Calculated properties

Formula & Space group & Functional & Remark & Result \\
\hline
monoclinic Nb$_3$Hf$_2$P$_2$ & C2/m & r2SCAN & - & mean net atomic charge of Hf from Bader analysis 1.26 e; mean net atomic charge of Nb from Bader analysis 0.35 e; mean net atomic charge of P from Bader analysis -1.78 e \\
orthorhombic ZnCd$_2$Se$_2$S & Cmc2$_1$ & r²SCAN+rVV10 & - & shear modulus 18.9 GPa; modulus of elasticity in tension 51.5 GPa; Poisson's ratio 0.36; D$_{calc}$ 5.31 g/cm3; bulk modulus B 61.5 GPa; Ranganathan–Ostoja-Starzewski anisotropy index 0.20 \\
orthorhombic Li$_2$GeSiS$_4$ & Pmn2$_1$ & HSE06 & - & computed lowest direct bandgap 2.86 eV; computed E$_g$ (with SOC) 2.46 eV \\
Lu2Cu2O5 & Pna21 & r²SCAN and HSE06 & signs depend on the cell's orientation & piezoelectric stress coefficient e$_{15}$ 0.00 C/m2; piezoelectric stress coefficient e$_{24}$ 0.00 C/m2; piezoelectric stress coefficient e$_{31}$ 0.15 C/m2; piezoelectric stress coefficient e$_{32}$ 0.07 C/m2; piezoelectric stress coefficient e$_{33}$ 0.08 C/m2 \\